DFT results

[r²SCAN] Bi2InNbO7 (No. 74): a-axis hole effective mass = 1.7 m0, mh* (∥ b) = 2.5 m0, hole effective mass along the c axis = 12 m0
[r2SCAN+rVV10] Rb2HfAs2S6 (P-3): in-plane (ab) hole effective mass = 1.2 m0, hole effective mass along the c axis = 15 m0
[r2SCAN+rVV10] Ti(N3)Cl3 (P-1): hole effective mass mh* at 16° from the b* axis = 3.5 m0, mh* (28° from a) = 9.2 m0, hole effective mass at 16 degrees from the crystallographic c direction = 11 m0
[r2SCAN+rVV10] Cs2SiIBr5 (No. 107): in-plane (ab) hole effective mass = 2.0 m0, hole effective mass along the c axis = 0.84 m0
[r²SCAN] Rb2PuAs2O6 (No. 12): mh* (∥ b) = 1.7 m0, mh at 7° to the (100) plane normal = 3.0 m0, hole effective mass at 7 degrees from the crystallographic c direction = 19 m0
[r2SCAN+rVV10] K2USnTe4 (No. 10): mh* (∥ b) = 0.45 m0, mh* (3° from a) = 2.2 m0, hole effective mass at 3° from the normal to the ab plane = 33 m0
[r2SCAN+rVV10] BaPdSe2 (No. 63): hole effective mass along the c axis = 0.65 m0, a-axis hole effective mass = 3.9 m0
[r2SCAN+rVV10] K5CuAs2 (No. 194): in-plane (ab) hole effective mass = 2.8 m0, hole effective mass along the c axis = 13 m0
[r²SCAN] CsK2PuO5 (No. 71): mh* (∥ b) = 3.1 m0, hole effective mass along the c axis = 5.5 m0, a-axis hole effective mass = 7.5 m0
[r2SCAN+rVV10] neptunium pentachloride (NpCl5) (No. 87): hole effective mass along the c axis = 24 m0
[r2SCAN+rVV10] cesium hexachlorocerate(IV) (Cs2CeCl6) (No. 164): in-plane (ab) hole effective mass = 4.5 m0, hole effective mass along the c axis = 3.4 m0
[r2SCAN+rVV10] Mg2Al2Se3S2 (No. 164): in-plane (ab) hole effective mass = 0.90 m0
[r2SCAN+rVV10] Hg2BrF3 (C2/m): effective mass of holes at an angle of 9° to [10−1] = 3.2 m0, mh* (∥ b) = 4.2 m0, effective mass of holes at an angle of 15° to [101] = 5.8 m0
[r2SCAN+rVV10] RaLa2Br8 (C2/m): effective mass of holes at an angle of 19° to [10−1] = 1.1 m0, effective mass of holes at an angle of 8° to [101] = 5.8 m0, mh* (∥ b) = 6.8 m0
[r2SCAN+rVV10] CuPdBr4 (C2/m): hole effective mass at 4 degrees from the crystallographic c direction = 0.82 m0, mh at 4° to the (100) plane normal = 3.2 m0, mh* (∥ b) = 3.8 m0
[r2SCAN+rVV10] C10H24Cl2GeP2 (C2/c): hole effective mass at 19° from the normal to the ab plane = 19 m0, mh* (∥ b) = 33 m0, mh* (19° from a) = 36 m0
[r2SCAN+rVV10] CsPaAs2 (No. 166): in-plane (ab) hole effective mass = 1.1 m0, hole effective mass along the c axis = 2.3 m0
[r²SCAN] Cu2FeInSe4 (No. 121): in-plane (ab) hole effective mass = 1.6 m0, hole effective mass along the c axis = 0.68 m0
[r2SCAN+rVV10] Rb2Ag2MgCl6 (R-3m): in-plane (ab) hole effective mass = 1.8 m0
[r2SCAN+U] Tl2ZnNiF6 (P4/mmm): in-plane (ab) hole effective mass = 2.0 m0, hole effective mass along the c axis = 1.9 m0
[r²SCAN] Ba2Ga(OH)7 (C2/c): mh at 4° to the (100) plane normal = 6.2 m0, hole effective mass at 4 degrees from the crystallographic c direction = 12 m0, mh* (∥ b) = 31 m0
[r2SCAN+rVV10] BaAlBrCl4 (No. 12): hole effective mass along the c axis = 1.9 m0
[r2SCAN+rVV10] C9H7BrCl3N3 (No. 4): mh* (∥ b) = 2.3 m0, mh* (4° from a) = 37 m0
[r2SCAN+U] YFeO3 (C2/m): hole effective mass at 2 degrees from the crystallographic c direction = 3.0 m0, mh at 2° to the (100) plane normal = 32 m0
[r²SCAN] potassium zinc pyrophosphate (K2ZnP2O7) (No. 136): in-plane (ab) hole effective mass = 3.8 m0, hole effective mass along the c axis = 3.3 m0
[r2SCAN+rVV10] CaCd(OH)2Cl2 (No. 156): in-plane (ab) hole effective mass = 2.5 m0, hole effective mass along the c axis = 8.2 m0
[r²SCAN] alpha-strontium phosphate (No. 166): in-plane (ab) hole effective mass = 4.9 m0, hole effective mass along the c axis = 1.7 m0
[r²SCAN] Ti2FeNiBi2 (No. 122): in-plane (ab) hole effective mass = 1.0 m0, hole effective mass along the c axis = 14 m0
[r²SCAN] Li3TbDy2Se6 (C2/m): hole effective mass perpendicular to the ab plane = 0.35 m0, a-axis hole effective mass = 1.9 m0, mh* (∥ b) = 1.9 m0
[r2SCAN+rVV10] bismuth telluroiodide (BiTeI) (No. 186): in-plane (ab) hole effective mass = 0.88 m0, hole effective mass along the c axis = 0.90 m0
[r2SCAN+rVV10] Ra2MnAs2 (No. 72): hole effective mass along the c axis = 0.64 m0, a-axis hole effective mass = 1.1 m0, mh* (∥ b) = 2.1 m0
[r2SCAN+rVV10] NaNbTe2 (No. 194): in-plane (ab) hole effective mass = 0.97 m0, hole effective mass along the c axis = 0.63 m0